compound, theory, remark, calculated Eg of the dielectric [eV]
a-Zr0.9Hf0.1O2 gate dielectric on 1L-MoTe2, dielectric-dependent PBE0, a learned potential made the glass; this method failed its lab check, 5.576
a-La0.6Si0.4O1.7 gate dielectric on 4H-SiC, dielectric-dependent PBE0, a learned potential made the glass, 6.51
a-Al0.6Mg0.4O1.3 gate dielectric on Si, dielectric-dependent PBE0, a learned potential made the glass; this method failed its lab check, 6.853
a-Si0.7Hf0.3O2 gate dielectric on GaN, dielectric-dependent PBE0, a learned potential made the glass, 8.446
a-HfO1.71N0.19 gate dielectric on 4H-SiC, dielectric-dependent PBE0, a learned potential made the glass, 5.296
amorphous P2O5 on 4H-SiC, dielectric-dependent PBE0, a learned potential made the glass, 8.908
a-Dy0.7Hf0.3O1.65 gate dielectric on GaN, dielectric-dependent PBE0, a learned potential made the glass; 4f levels left out, 5.870
a-Ca2Nb2O7 gate dielectric on 4H-SiC, dielectric-dependent PBE0, a learned potential made the glass, 6.002